orthorhombic perovskite PrRuO₃
functional: HSE06 with spin-orbit coupling where it matters, at 300 K
remark: without spin-orbit coupling
hole density-of-states effective mass (HSE06): 9.62 mₑ